compound, space group, theory, average Bader charge of Y [e], average Bader charge of Ru [e], average Bader charge of Al [e]
Y2Ru2Al, #64, r²SCAN, 1.57, -2.25, 1.36